With r2SCAN+U, we obtain for CsCoO2 [#4] a cell volume of 289.0 Å³ and a number of formula units Z of 4. With MACE-MPA-0 (machine-learned potential), we obtain for Y4Sb3S [Pmm2] a unit cell volume (Z = 1) of 232.4 Å³. With SCAN, we obtain for chalcopyrite copper indium telluride a cell volume V of 474.5 Å³, a number of atoms in the cell of 16 and a volume per atom of 29.66 Å³. With HSE06, we obtain for La7Cu16ZnO32 [#1] a volume of the unit cell of 660.8 Å³ and a number of atoms in the cell of 56. Calculations on Li2Be5P4 [#111] with r2SCAN+rVV10 yield a cell volume (11 atoms) of 147.1 Å³ and a volume per atom of 13.37 Å³. With r2SCAN, we obtain for Pr2Ni2Au [#65] a cell volume V (Z = 2) of 208.9 Å³ and a volume per atom of 20.89 Å³. With PET-OMAD-S (machine-learned potential), we obtain for rock-salt YSb [Fm-3m] a volume of the conventional unit cell of 228.6 Å³, a number of atoms in the cell of 8 and a volume per atom of 28.58 Å³. With r2SCAN, we obtain for Ce2HS2F [#187] a conventional cell volume (6 atoms) of 109.9 Å³. Calculations on Sr3ScNb2O9 [#164] with r2SCAN yield a unit cell volume (15 atoms) of 198.5 Å³ and a volume per atom of 13.23 Å³. With r2SCAN+rVV10, we obtain for Ga2AlBAs4 [#8] a volume of the conventional unit cell of 322.5 Å³ and a number of atoms in the cell of 16. With PBEsol, we obtain for SnPtGe [#216] a conventional cell volume (Z = 4) of 243.6 Å³. Calculations on Mg3Hg3S4Se2 [#156] with HSE06 yield a unit cell volume (Z = 1) of 305.4 Å³.